Calculations on BeMg2P2 (space group No. 156) with DFT-r2SCAN yield a CBM effective mass of 0.72 m0.

Calculations on BiCsSSe (space group No. 160) (biaxially strained by +1.6% in the (0001) plane, cell otherwise fixed) with DFT-HSE06 yield a CBM effective mass of 0.22 m0.